GaO (space group Pnnm) by r2SCAN+rVV10 -> net magnetic moment 0.00 μB per atom
BaSrCuNbO6 (space group F-43m) by r²SCAN -> density 6.26 g/cm³, energy above competing phases 50 meV/atom, cohesive energy 5.66 eV/atom
tetragonal KGa3 (space group I-4m2) by DD-RSH-CAM with spin-orbit coupling -> theoretical excess of the least direct gap over the band gap by DD-RSH-CAM 0.12 eV
rhombohedral CsGeF3 (space group R3m) by r2SCAN+rVV10 -> net magnetic moment 0.00 μB per atom
orthorhombic BeFeN2 (space group Pna21) by r²SCAN -> net magnetic moment 0.00 μB per atom
trigonal Cd2HgS3 (space group P3m1), (0001)-plane biaxial strain: +2% by GGA-PBEsol -> hole mass (harmonic mean over directions) 0.160 m_e, energy relative to the unstrained cell 5.879 meV/atom, mean in-plane stress, positive in tension 1.970 GPa
tetragonal Rb2NiCl6 (space group I4/mmm) by r2SCAN+rVV10 -> density 3.31 g/cm³, energy above competing phases 88 meV/atom, cohesive energy 3.02 eV/atom
orthorhombic Sn3PbO8 (space group Immm) by HSE06+D3(BJ) -> theoretical band gap 1.73 eV
cubic magnesium monoxide (space group Fm-3m), (111)-plane biaxial strain: -1% by PBE+D3(BJ) -> energy relative to the unstrained cell 2.376 meV/atom, mean in-plane stress, positive in tension -4.108 GPa
cubic Ra2AcSbO6 (space group Fm-3m) by r²SCAN -> volume 17.4 Å³ per atom
CuGeCl3 (space group R3) by HSE -> theoretical least direct gap 3.21 eV
cubic TlPb3Cl9 (space group Pm-3m) by r2SCAN+rVV10 -> density 5.75 g/cm³, energy above competing phases 133 meV/atom, cohesive energy 2.97 eV/atom
orthorhombic digallium trisulfide (space group Imm2) by r²SCAN -> formation energy -0.81 eV per atom [experimental value: Ga2S3 (Cc): formation enthalpy -516.3 kJ/mol (298 K)]
tetragonal LiFeSe2 (space group I-42d) by r2SCAN+rVV10 -> lead of parallel spins over the best other order -456 meV per magnetic atom
La4PTe3 (space group Pm-3m) by PET-OMAD-S (machine-learned potential) -> transverse speed of sound in a polycrystal 1.487 km/s, elastic Debye temperature 158.8 K
delta′-NbN (space group P63/mmc), +2% biaxial strain in the (0001) plane, other dimensions held by WC -> density of states within about 0.2 eV of the Fermi level 0.228 states/eV per atom, mean Fermi velocity 4.621 10⁵ m/s